DFT results

With r2SCAN+rVV10, we obtain for the Hg-Bi compound HgBi2 in I4/mmm a unscreened plasma energy of free electrons of 8.21 eV, a least unscreened plasma energy over polarisations of 7.20 eV, a lowest plasmon of 11.03 eV, a plasmonic quality −ε1/ε2 at 633 nm of 0.76, a sunlight absorbed by an opaque piece of 22 % and a daylight through a 10 nm film of 24 %. With r2SCAN, we obtain for the Hf-V-Fe compound Hf3VFe4 in P4/mmm a magnetisation of 0.22 T and a spin polarisation at Fermi level of 25 %. Calculations on neutral H in an interstitial position (H_i) in Zr-Au-Bi compound Zr6AuBi2 in P31m (27-site supercell) with PBEsol yield a density of states within about 0.4 eV of the Fermi level of 0.691 states/eV per atom. With r2SCAN+rVV10, we obtain for Ba2SrIn2As4 in C2/m a highest phonon frequency of 231 cm-1, a highest longitudinal phonon frequency at gamma of 231 cm-1, a mean phonon frequency of 115 cm-1, a Debye temperature of the mean phonon frequency of 220 K, a widest phonon gap of 8 cm-1 and a zero point energy of 21.4 meV/atom. Calculations on CuMoO4-III with HSE06 yield an electronic permittivity of 5.26, a refractive index of 2.29, a birefringence of 0.283, a reflectance below the gap of 0.154 and an electronic polarisability of 9.35 Å³ per formula unit. With r2SCAN+rVV10, we obtain for In–Sb–Se glass (6 at.% In, 13 at.% Sb and 81 at.% Se) (remark: a learned potential made the glass; its conductivities tend to be high) a Cahill-Pohl minimum thermal conductivity at 300 K of 0.26 W/(m K), a Cahill-Pohl minimum thermal conductivity at high temperature of 0.26 W/(m K), a longitudinal speed of sound of 2.17 km/s and a transverse speed of sound of 1.17 km/s. Calculations on LaAg2Au4 in I4/mmm with r2SCAN yield a formation energy of -0.47 eV per atom. With PBEsol, we obtain for the Ru-Rh compound RuRh in P-3m1 (under uniaxial strain of +3% in the [11-20] direction) a density of states within about 0.2 eV of the Fermi level of 1.193 states/eV per atom, an energy relative to the unstrained cell of 15.14 meV/atom and a uniaxial stress, positive in tension of 11.74 GPa. Calculations on the Mg-Au-Ga compound Mg4Au2Ga3 in P-1 with r2SCAN yield a computed band gap of 0.00 eV. With r2SCAN, we obtain for La3Au3Bi4 in I-43d a formation energy of -0.94 eV per atom. Calculations on Sr2ScOsO6 double perovskite with r2SCAN yield a Curie Weiss temperature of -448 K. Calculations on the rubidium rhodium fluoride Rb3RhF6 in C2/m with r2SCAN yield an energy above hull of 0.0 meV/atom, a cohesive energy of 3.90 eV/atom and a density of 4.21 g/cm³. Calculations on Y3Rh4In4 in Immm with r2SCAN yield a resistivity times mean free path along worst axis of 29.8 ×10⁻¹⁶ Ω m². With r2SCAN+U+rVV10, we obtain for HgMn4Br8 in R-3m an energy above hull of 72 meV/atom, a density of 3.84 g/cm³ and a formation energy with spin-orbit coupling of -1.079 eV/atom. Calculations on RbLiSO4 in P21/c with r2SCAN yield an isochoric specific heat at 298 K of 0.630 J/(g K). With HSE06, we obtain for Pb on Hf's site in amorphous Hf2Si2O5N2 (mean over sites) (remark: this method missed its lab check in oxides; a learned potential made the glass) a vertical level above valence band (charge 0 to -1) of 3.16 eV, a vertical level below conduction band (charge 0 to -1) of 1.23 eV, a vertical level above valence band (charge -1 to 0) of 0.50 eV, a vertical level below conduction band (charge -1 to 0) of 3.92 eV, a vertical level above valence band (charge -1 to -2) of 2.76 eV and a vertical level below conduction band (charge -1 to -2) of 1.62 eV. With PBEsol, we obtain for Mg3Sc3Cu2 in P-62m a bulk modulus of 64 GPa. Calculations on the Y-Mg-Sn compound Y4Mg5Sn6 in Cmc21 with r2SCAN yield a mean Bader basin volume (Y) of 18.6 Å³, a mean Bader basin volume (Mg) of 7.6 Å³ and a mean Bader basin volume (Sn) of 47.0 Å³. With r2SCAN, we obtain for the La-Pt-Zn compound LaPt4Zn6 in P-6m2 an electrons per atom (filled shells, La 5d) of 2.3, a band centre from the Fermi level (filled shells, La 5d) of -2.69 eV, an electrons per atom (filled shells, La 4f) of 0.2, a band centre from the Fermi level (filled shells, La 4f) of -1.96 eV, an electrons per atom (filled shells, Pt 5d) of 9.3 and a band centre from the Fermi level (filled shells, Pt 5d) of -3.25 eV. Calculations on interstitial Ge in HfGeO4 in I41/a with r2SCAN with HSE06 band edges (remark: further charges may be stable) yield an emission width at 300 K (hole capture at charge 0) of 0.76 eV. With r2SCAN+rVV10, we obtain for Bi2Ge3Te6 in R-3m a mean electron effective mass of 0.27 electron masses. Calculations on an YSi contact to CdS (0001) with r2SCAN with HSE06 band edges (remark: this method failed a lab check: a barrier's change between two contacts on one III–V crystal; this method failed a lab check: a barrier's change between two nitrides or other such compounds on Si or Ge) yield an electron barrier of -0.173 eV and a hole barrier of 2.34 eV. Calculations on the rubidium lutetium manganese sulfide RbLuMnS3 in Cmcm with HSE06 yield a computed band gap of 3.22 eV. Calculations on the Nb-W compound NbW8 in I4/mmm with r2SCAN yield a shear modulus of 147 GPa, a Young's modulus of 379 GPa, a Poisson ratio of 0.29, a density of 17.9 g/cm³, a hydrostatic bulk modulus of 302 GPa and a universal anisotropy index of 0.06.